First-principles data

At the r2SCAN meta-GGA level, SnRh2Y [Fm-3m, #225] shows a unit-cell volume (16 atoms) of 289.1 Å³.

According to MN15, BaLiSb [P63/mmc, #194] has a unit-cell volume (Z = 2) of 190.5 Å³.

According to PET-OMat-S (machine-learned potential), Mo2C [R-3m] has a unit-cell volume (hexagonal axes) of 112.2 Å³ and a number of formula units Z of 3.

At the DFT (PBEsol) level, Mg3ZnSe4 [Pm-3m] shows a unit-cell volume of 158.2 Å³ and a number of atoms in the cell of 8.

At the r²SCAN+U level, CrCaLiF6 [P-31c, #163] shows a unit-cell volume (Z = 2) of 219.2 Å³.

According to mBEEF, InTi4SiN2 [P-6m2, #187] has a unit-cell volume (8 atoms) of 105.4 Å³.

At the DFT (PBEsol) level, ScNaTe2 [P-3m1] shows a unit-cell volume (4 atoms) of 112.7 Å³.

At the DFT-LDA level, MoHfN2 [P-6m2, #187] shows a unit-cell volume (Z = 1) of 41.38 Å³.